compound  symmetry  case  method  remark  defect formation energy E^f for a mid-gap Fermi level [eV]
monoclinic silicon arsenide  -  As vacancy (V<sub>As</sub>), 4i site at (0.35, 0, 0.95), under the growth conditions most favorable for the defect  r2SCAN+rVV10 with HSE06 band edges  further charges may be stable  2.30
Ba2In5P5  Pnma  C on P's site, site 4c at 0.3 0.25 0.12, in the growth that favours it most  r2SCAN+rVV10 with HSE06 band edges  -  2.37
3C-SiC  F-43m  interstitial Mn, in the growth that favours it most  r2SCAN with HSE06 band edges  further charges may be stable  4.65